First-principles data

Calculations on ZrMoN2 (103) in Pnma, No. 62 (slab: large) with the study of adsorption in HSE06+D4 (starting from r2SCAN's structures) yield a H adsorption energy (HSE06+D4) of -1.16 eV.
With the study of adsorption in HSE06+D4 (starting from r2SCAN's structures), we obtain for TaNi5Zn2 (001) in I4/mmm, No. 139 a H adsorption energy (HSE06+D4) of -0.69 eV, a HSE06-D4 adsorption energy of CO of -1.89 eV and a hydrogen adsorption energy minus CO adsorption energy from HSE06 with the D4 dispersion correction of 1.21 eV.